{"compound": "amorphous SiO2/largely crystalline HfO2 with an oxide layer of Dy, at 3.6×10¹⁴ cations/cm²", "method": "DFT-r2SCAN", "remark": "a learned potential made the glass; this method failed its lab check", "gate threshold voltage shift [V]": -0.096, "increase in total thickness (Δd) [Å]": 1.314, "formation energy per cation from the crystalline oxide [eV]": -0.164}
{"compound": "(Yb,Dy)Ox-inserted amorphous SiO2/HfO2 (inserted cations: 75% Yb, 25% Dy)", "method": "DFT-r2SCAN", "remark": "a learned potential made the glass", "gate threshold voltage shift [V]": -0.410, "increase in total thickness (Δd) [Å]": 2.48, "formation energy per cation from the crystalline oxide [eV]": 0.125}
{"compound": "a-SiO2/mostly crystalline HfO2 interface with a 75/25 Mo/Ba mixed-oxide layer", "method": "DFT-r2SCAN", "remark": "a learned potential made the glass", "gate threshold voltage shift [V]": -0.727, "increase in total thickness (Δd) [Å]": 4.155, "formation energy per cation from the crystalline oxide [eV]": -0.827}